r2SCAN run on monoclinic ZrTa2Nb6 (space group C2/m, monoclinic) finished: shear modulus = 35.9 GPa, Young's modulus = 100 GPa, Poisson ratio = 0.40, density = 10.1 g/cm³, hydrostatic bulk modulus = 166 GPa, universal anisotropy index = 0.75
r2SCAN run on rhombohedral Cu2TcI6 (space group R-3, rhombohedral) finished: shear modulus = 7 GPa, Young's modulus = 18 GPa
r2SCAN run on trigonal La4Ag3Zn2 (space group P-3m1, trigonal) finished: shear modulus = 17.1 GPa, Young's modulus = 46.4 GPa, Poisson ratio = 0.36, density = 7.29 g/cm³, hydrostatic bulk modulus = 54.4 GPa, universal anisotropy index = 0.95
r2SCAN+U run on monoclinic ZnCoF4 (space group C2/c, monoclinic) finished: shear modulus = 28.7 GPa, Young's modulus = 73.5 GPa, Poisson ratio = 0.28, density = 5.08 g/cm³, hydrostatic bulk modulus = 50.7 GPa, universal anisotropy index = 5.3
r2SCAN run on trigonal CaMg2F6 (space group P-31m, trigonal) finished: shear modulus = 40 GPa, Young's modulus = 103 GPa
r2SCAN+rVV10 run on Ge2O3(SO4) (space group Pmn21) finished: shear modulus = 14.1 GPa, Young's modulus = 35.7 GPa, Poisson ratio = 0.27, density = 3.42 g/cm³, hydrostatic bulk modulus = 13.8 GPa, universal anisotropy index = 5.4
r2SCAN run on Ti6SiN4 (space group Cmcm) finished: shear modulus = 133 GPa, Young's modulus = 333 GPa, Poisson ratio = 0.25, density = 5.05 g/cm³, hydrostatic bulk modulus = 222 GPa, universal anisotropy index = 0.29
r2SCAN run on orthorhombic Yb2HfO4 (space group Pbam, orthorhombic) finished: shear modulus = 73 GPa, Young's modulus = 188 GPa